MgGdPtGe2 in I-4m2 was studied in PBEsol, where its lowest zone-center optical phonon frequency (negative if imaginary) equals 77.53 cm⁻¹.

Within r²SCAN, the Mössbauer signal from 119Sn nuclei in orthorhombic ordered Nb$_{3}$Sn$_{0.75}$Ge$_{0.25}$ in Pmmm, No. 47 is found to have an average isomer shift relative to CaSnO$_{3}$ or SnO$_{2}$ of 1.40 mm/s.